Calculations on SrHfTeO₆ (space group P3̄1c) with r2SCAN yield a specific heat c_v at 298 K of 0.345 J/g·K.
Calculations on BiRuO₄ (space group P2₁/c) with r²SCAN shifted to the HSE06 gap yield a refractive index n_b at 589 nm of 3.75, a n (λ = 589 nm, E at 11° to a) of 3.28 and a principal index of refraction at λ = 589 nm with vibration direction 23° from c of 4.01.